Computed values

Within r2SCAN+U, M-type hexaferrite BaFe12O19 is found to have an electrons per atom (filled shells, Ba 5p) of 5.9, a band centre from the valence band top (filled shells, Ba 5p) of -10.79 eV, an electrons per atom (filled shells, Fe 3d) of 5.7, a band centre from the valence band top (filled shells, Fe 3d) of -5.80 eV, an electrons per atom (filled shells, O 2p) of 5.2 and a band centre from the valence band top (filled shells, O 2p) of -3.16 eV.

Ca2RhIr3P4 [P-4m2] was studied in r2SCAN, where its resistivity times mean free path along worst axis equals 90.9 ×10⁻¹⁶ Ω m².

FeGeLiO4 [Imma] was studied in r2SCAN+U, where its calculated band gap equals 1.94 eV.

B2S4Sn [Cccm] was studied in r2SCAN, where its mean electron effective mass equals 0.88 electron masses.

Within r2SCAN+rVV10 shifted to the HSE06 gap, zinc indium selenide [P3m1] is found to have a calculated onset above band gap of 0.07 eV, an onset of direct absorption at 10 per μm of 2.10 eV, a direct absorption at 589 nm of 10 per μm and an efficiency of an ideal solar cell 0.5 μm thick by direct absorption of 20.0 %.

K3Na8Fe(NO3)2(SO4)6·6H2O [R-3] was studied in r2SCAN + spin-orbit coupling, where its spin magnetisation equals 0.07 T.

Within r2SCAN, ordered LaPtSi0.5Ge1.5 [Amm2] is found to have a density of states within about 0.2 eV of the Fermi level of 0.333 states/eV per atom.

scandium phosphate [P2/c] was studied in r2SCAN (remark: doubtful), where its mean electron effective mass equals 1.26 electron masses.

BaSrRh2Sn2 [P4mm] was studied in r2SCAN, where its mean Bader basin volume (Ba) equals 31.7 Å³, its mean Bader basin volume (Sr) equals 22.7 Å³, its mean Bader basin volume (Rh) equals 22.3 Å³ and its mean Bader basin volume (Sn) equals 33.6 Å³.

Ag2AsGaO4 [P-3m1] (lattice parameters set to Ag2InGaO4 values) was studied in r2SCAN, where its lowest optical phonon at the zone centre (negative if imaginary) equals -200.2 cm⁻¹.

Within r2SCAN, cesium platinide [P63/mmc] is found to have a static dielectric constant of 26.0.

S8Ta4Zn [F-43m] was studied in r2SCAN, where its electrons per atom (filled shells, Zn 3d) equals 10, its band centre from the valence band top (filled shells, Zn 3d) equals -7.12 eV, its electrons per atom (filled shells, Ta 5d) equals 3.8, its electrons per atom (filled shells, S 3p) equals 4.6 and its band centre from the valence band top (filled shells, S 3p) equals -3.73 eV.

Ra2CmSbO6 [Fm-3m] was studied in r2SCAN, where its energy above hull equals 0.0 meV/atom, its cohesive energy equals 5.40 eV/atom, its density equals 9.43 g/cm³, its net moment equals 0.00 μB per formula unit and its formation energy with spin-orbit coupling equals -2.761 eV/atom.

Ba3La4Se9 [R3] was studied in PBEsol, where its static dielectric constant equals 14.7.

Within r2SCAN, Ag5PtSr6 [Cmmm] is found to have a mean Bader basin volume (Sr) of 20.7 Å³, a mean Bader basin volume (Pt) of 39.0 Å³ and a mean Bader basin volume (Ag) of 35.9 Å³.

Within r2SCAN, Pr2MgGe2 [P4/mbm] (remark: metallic, and in good metals electrons carry most of the heat) is found to have a bulk over shear modulus of 1.38, a longitudinal sound speed of 4.76 km/s, a transverse sound speed of 2.89 km/s, a mean sound speed of 3.19 km/s, a Debye temperature of 325 K and a minimum lattice thermal conductivity of 0.68 W/(m K).